Calculated properties

1. tetragonal CaCuRhF₆ (P4₂nm, #102): DFT-r2SCAN electron Frohlich coupling 1.60, electron polaron binding 66 meV, electron polaron mass 3.2 m_e, hole Frohlich coupling 4.20, mean longitudinal polar phonon 40 meV
2. Ba2GaSbS5 (Pnma): r²SCAN+rVV10 and r²SCAN electron Frohlich coupling 1.70, electron polaron binding 51 meV, mean longitudinal polar phonon 29 meV
3. α-FeP4 (P21/c): DFT-r2SCAN electron Frohlich coupling 0.167, electron polaron binding 7.8 meV, electron polaron mass 0.64 m_e, hole Frohlich coupling 0.225, hole polaron binding 10 meV, hole polaron mass 1.1 m_e
4. Ag2CdSnS4 (Pmn21): r²SCAN+rVV10 and r²SCAN electron Frohlich coupling 0.354, electron polaron binding 11 meV, electron polaron mass 0.14 m_e, hole Frohlich coupling 0.819, hole polaron binding 26 meV, mean longitudinal polar phonon 31 meV
5. SrAg6F8 (R-3): DFT-r2SCAN electron Frohlich coupling 3.39, electron polaron binding 106 meV, electron polaron mass 1.3 m_e, mean longitudinal polar phonon 30 meV
6. Sr5Cu2O8 (I4/mmm): DFT-r2SCAN electron Frohlich coupling 2.51, electron polaron binding 118 meV, electron polaron mass 1.3 m_e, hole Frohlich coupling 3.41, hole polaron binding 163 meV, hole polaron mass 3.6 m_e
7. tetragonal KMgAs (P4/nmm, #129): r²SCAN+rVV10 and r²SCAN electron Frohlich coupling 0.717, electron polaron binding 19 meV, electron polaron mass 0.20 m_e, mean longitudinal polar phonon 26 meV
8. tetragonal KNa₂BN₂ (I4/mmm, #139): DFT-r2SCAN electron Frohlich coupling 2.87, electron polaron binding 113 meV, electron polaron mass 0.80 m_e, hole Frohlich coupling 7.19, mean longitudinal polar phonon 38 meV
9. trigonal SrAlSiH (P3m1, #156): DFT-r2SCAN electron Frohlich coupling 0.438, electron polaron binding 21 meV, hole Frohlich coupling 0.536, hole polaron binding 26 meV
10. pyrite-type MgSe₂: DFT-r2SCAN electron Frohlich coupling 0.927, electron polaron binding 34 meV, electron polaron mass 0.82 m_e, hole Frohlich coupling 1.16, hole polaron binding 42 meV, hole polaron mass 1.1 m_e
11. tetragonal MgZrN₂ (I4₁/amd, #141): DFT-r2SCAN electron Frohlich coupling 0.797, electron polaron binding 65 meV, electron polaron mass 0.34 m_e, hole Frohlich coupling 1.13, hole polaron binding 93 meV, hole polaron mass 0.83 m_e
12. monoclinic thorium titanate (C2/c, #15): DFT-r2SCAN electron Frohlich coupling 4.79, electron polaron binding 390 meV, mean longitudinal polar phonon 77 meV